1. Nb₃Te(110)/TiAlN₂(001) [rock salt (100)] interface: r2SCAN+rVV10 work of separation 3.44 J/m², shortest distance across 2.17 Å, contact potential 1.98 eV
2. ThNi₂(101̄0)/FeAl₃Si₂(110) interface: r2SCAN+rVV10 work of separation 4.39 J/m², shortest distance across 2.15 Å, contact potential 0.07 eV
3. CuInSe₂(110)/InGaAs₂(100) [zincblende (110)] interface: r2SCAN+rVV10 work of separation 1.25 J/m², shortest distance across 2.35 Å, interface dipole 0.30 eV
4. Ta(110)/ThIr₅(101̄0) interface: r2SCAN+rVV10 work of separation 5.59 J/m², shortest distance across 2.39 Å, contact potential -0.69 eV
5. P63/mcm Hf5Si3(10-10) on P63mc GaN(11-20): r2SCAN+rVV10 (remark: this method failed a lab check: work of separation) work of separation 3.11 J/m²
6. InP(110)/Li₂Se(110) interface: r2SCAN+rVV10 work of separation 1.13 J/m², shortest distance across 2.51 Å, interface dipole 0.937 eV
7. Nb₃Au(100)/Ti₆O(101̄1) interface: r2SCAN+rVV10 work of separation 4.25 J/m², shortest distance across 2.45 Å, contact potential 1.00 eV
8. P63/mmc MoS2(0001) on P-62m CaAgAs(10-10): r2SCAN+rVV10 work of separation 0.656 J/m²